Computed values

Compound & Symmetry & Case & Functional & Remark & Result & experiment \\
\hline
PbGa2Te2Se2 & Cccm & - & HSE & - & calculated band gap Eg 1.8 eV & - \\
FeSi-type PtAl & - & - & HSE06, corrected for spin-orbit coupling & - & formation energy -1.2 eV atom⁻¹ & formation enthalpy -47.95 kcal/mol (298 K) \\
ordered ZnSe0.1S0.1Te0.8 & C222 & - & HSE & - & calculated band gap Eg 2.2 eV & - \\
HfSn2 & Cmcm & -2.25% (001) biaxial strain, out-of-plane dimension fixed & HSE & without LO-TO splitting & highest optical phonon frequency at Γ 196 cm^-1 & - \\
C14H19BrO4 & P2_1 & - & HSE & - & calculated band gap Eg 5.2 eV & - \\
GaSiTe3 & P-31m & - & HSE06 + spin-orbit coupling & - & intrinsic carrier density at room temperature 3.8e+15 per cm³; intrinsic carrier density at 600 K 7.1e+17 per cm³; intrinsic carrier density at 900 K 6.7e+18 per cm³ & - \\
NbNi6Ge & P-6m2 & - & r²SCAN & - & orbital-resolved DOS at EF for Nb 4d (eV⁻¹ per Nb atom) 0.26; orbital-resolved DOS at EF for Ni 3d (eV⁻¹ per Ni atom) 0.34; orbital-resolved DOS at EF for Ge 4s (eV⁻¹ per Ge atom) 0.024; orbital-resolved DOS at EF for Ge 4p (eV⁻¹ per Ge atom) 0.23 & - \\
alpha-P3N5 & C2/c & temperature: 600 K & r²SCAN & - & phonon frequency at which cumulative κ_lat reaches 50% of the total 203 cm^-1; phonon frequency at which cumulative κ_lat reaches 90% of the total 635 cm^-1 & - \\
SrBiNbO6 & P-31c & - & r²SCAN & - & calculated band gap Eg 2.1 eV & - \\
Na3Mn2PuO6 & C2/m & - & HSE & - & calculated minimum direct energy gap 1.95 eV & - \\
InAs/In0.75Al0.25As0.125P0.875 on In0.75Al0.25As(001) & - & - & HSE06 + spin-orbit coupling & - & conduction-band offset (In0.75Al0.25As0.125P0.875 minus InAs) 0.734 eV; valence-band offset (InAs minus In0.75Al0.25As0.125P0.875) 0.410 eV; calculated Eg(InAs) 0.316 eV; calculated Eg(In0.75Al0.25As0.125P0.875) 1.46 eV & - \\
Mn3RuIr12 & P4/mmm & - & r²SCAN & - & n(Mn 3d) per atom summed over filled states 5.6; mean energy of the filled manganese 3d states measured from the Fermi level -2.87 eV; n(Ru 4d) per atom summed over filled states 7.2; mean energy of the filled ruthenium 4d states measured from the Fermi level -3.52 eV; n(Ir 5d) per atom summed over filled states 7.9; mean energy of the filled iridium 5d states measured from the Fermi level -3.62 eV & - \\
SrBiO2Br & Cmcm & O on Br's site, in the growth that favours it most & r2SCAN with HSE06 band edges & - & formation energy (EF = Eg/2) 1.41 eV & - \\
Rb2LiCoH6 & P-3m1 & - & r²SCAN & - & Rb RMS displacement per axis at 298 K 0.151 Å; Li RMS displacement per axis at 298 K 0.140 Å; Co RMS displacement per axis at 298 K 0.115 Å; H RMS displacement per axis at 298 K 0.177 Å & - \\
NbO-type MoN & - & - & r²SCAN & - & real relative permittivity (n² − k²) at 633 nm -1.0; ε″(633 nm) 28 & - \\
Li7SbO6 & R3 & - & r²SCAN & - & second-order elastic constant C15 11.5 GPa & - \\
RbKMn2Ga4(PO4)6·4H2O & C2 & - & r2SCAN+U & - & G-modulus 32 GPa; modulus of elasticity 84 GPa & - \\
KLiYF5 & P21/c & Ba on K's site, in the growth that favours it most & r2SCAN with HSE06 band edges & - & formation energy (EF = Eg/2) -2.25 eV & - \\
Nb5Cu & P4/mmm & - & GGA-PBEsol & - & softest optical mode frequency at q = 0 (negative if unstable) 84.03 cm^-1; e-ph resistivity at room temperature (I ∥ ab) 20.49 uOhm cm; phonon resistivity ρph parallel to c at room temperature 34.92 uOhm cm; e-ph coupling constant 0.832; mean free path le of conduction electrons at room temperature 3.519 nm & - \\
Gd2O3 & Ia-3 & site: Gd1 & PBEsol, at the ground state's structure & - & estimated energy of the trivalent cerium 5d state below the bottom of the conduction band 0.38 eV & - \\
EuNp4N5 & R-3m & - & r²SCAN & - & net magnetic moment μ 0.6 Bohr magnetons per atom & - \\
perovskite BaZrS3 & Pnma & Pr_Ba, under the most favorable growth conditions for the defect & r2SCAN+rVV10 with HSE06 band edges & - & defect formation energy of the +1 charge state for EF at the valence band edge -1.71 eV; defect formation energy of the 0 charge state for EF at the valence band edge 0.10 eV & - \\
InxGa1−xP (x = 0.0625)–AlxGa1−xP (x = 0.3125) heterointerface (substrate: Al0.75Ga0.25P(001)) & - & - & HSE06 + spin-orbit coupling & - & conduction-band offset (Al0.3125Ga0.6875P minus In0.0625Ga0.9375P) -0.186 eV; valence-band offset (In0.0625Ga0.9375P minus Al0.3125Ga0.6875P) 0.193 eV; calculated Eg(In0.0625Ga0.9375P) 2.204 eV; calculated Eg(Al0.3125Ga0.6875P) 2.211 eV & - \\
Cu2TeI4 & I4/m & - & r2SCAN+rVV10 & - & n(I 5p) per atom summed over filled states 5.2; occupied I 5p band center relative to the valence band maximum -3.08 eV & - \\
Ba3SnAs4 & Pnma & - & r2SCAN+rVV10 & - & formation energy -1.1 eV atom⁻¹ & - \\
SrIrCuGa & R3m & - & r²SCAN & - & ρλ product along the least favorable axis 39.9 ×10⁻¹⁶ Ω m² & - \\
CdInPS & Pmn21 & - & HSE & - & formation energy -0.5 eV atom⁻¹ & - \\
Pt2Ag3 & I4/mmm & - & GGA-PBEsol & - & C33 210.2 GPa; C44 64.86 GPa; polycrystalline Poisson's ratio ν (Hill average) 0.372; polycrystalline longitudinal sound velocity 4.010 km s⁻¹; isotropic aggregate VS 1.809 km s⁻¹; elastic-constant Debye temperature TD 241.9 K & - \\
La8MgCo4 & C2/m & - & r²SCAN & - & formation energy 0.0 eV atom⁻¹ & - \\
majindeite (Mg2Mo3O8) & - & - & r²SCAN & signs depend on the cell's orientation & frequency-doubling coefficient d33 -28.0 pm/V; frequency-doubling coefficient d31 11.8 pm/V & - \\
CsTlMnCl4 & P4/nmm & - & r2SCAN+U & - & net magnetic moment μ 0.0 Bohr magnetons per atom & - \\
tetragonal TiSb2(112)/tetragonal KInTe2(211) junction & - & - & r2SCAN+rVV10 & this method failed a lab check: work of separation & W_sep 0.63 J/m2 & - \\